With DFT-LDA, we obtain for hexagonal gallium monotelluride (P6_3/mmc, hexagonal) a conventional cell volume (Z = 4) of 227.2 Å³.
Calculations on Ca4GdGa2As6 (Pbam) with PBE+U yield a cell volume of 636.2 Å³, a number of formula units Z of 2 and a volume per atom of 24.47 Å³.
Calculations on AgAl2Co2CuNi2 (Cmmm, orthorhombic) with HSE03 (remark: doubtful) yield a cell volume V of 205.0 Å³ and a number of atoms in the cell of 16.
With r²SCAN+D3(BJ), we obtain for MoReS3Te (P3m1) a unit cell volume (6 atoms) of 114.9 Å³.